Crystal & Symmetry & Functional & Interband ε2 (0.5 eV) & Interband ε2 (0.75 eV) & Interband ε2 (1 eV) & Interband ε2 (1.25 eV) & Interband ε2 (1.5 eV) & Interband ε2 (2 eV) \\
\hline
Fe2Co4Zn2C & I4/mmm & r2SCAN & 50 & 53 & 42 & 28 & 21 & 19 \\
Mg₂RhSn₂ & C2/m & r2SCAN & 78 & 43 & 28 & 22 & 20 & 15 \\
In4Sn5Bi & P4/mmm & r2SCAN & 197 & 96 & 62 & 38 & 29 & 24 \\
TaRuAu & I4mm & r2SCAN & 12 & 26 & 32 & 25 & 20 & 24 \\